compound  space group  method  CIELAB lightness L*  CIE a*  yellowness (b*)  metric chroma C*ab
monoclinic Al3 Cu2 Y2  C2/m, No. 12  r2SCAN meta-GGA  79  1  3  3
rhombohedral Ga2 Ir3 Mg2  R-3m, No. 166  r2SCAN meta-GGA  83  -1  7  7
tetragonal Al1 B2 Ti2  P4/mbm, No. 127  r2SCAN meta-GGA  77  1  -1  1
monoclinic In7 Pt4 Y3  C2/m, No. 12  r2SCAN meta-GGA  81  1  8  8